Calculated properties

Formula  Symmetry  Functional  Interband imaginary permittivity ε″ at 0.5 eV  Interband imaginary permittivity ε″ at 0.75 eV  Interband imaginary permittivity ε″ at 1 eV  Interband imaginary permittivity ε″ at 1.25 eV  Interband imaginary permittivity ε″ at 1.5 eV  Interband imaginary permittivity ε″ at 2 eV
monoclinic La3PSe2  No. 15  r2SCAN+rVV10  14  2.8  1.3  0.86  0.72  1.2